| compound | symmetry | functional | unit cell volume [Å³] | number of atoms in the cell |
|---|---|---|---|---|
| Li2MgCdSb2 | P-4m2 | r2SCAN | 147.3 | 6 |